First-principles data

formula, symmetry, functional, energy relative to zinc blende [meV per atom]
GaP, P42/mnm, LDA, 93.63